DFT results

compound  symmetry  theory  remark  energy of mixing ΔE_mix (reference states: ZnTe and HgTe, both in space group P6422) [meV/atom]
ZnHg5Te6  I222  PET-OMat-S (machine-learned potential)  doubtful: the cell and its end members may not have kept one structure  1.895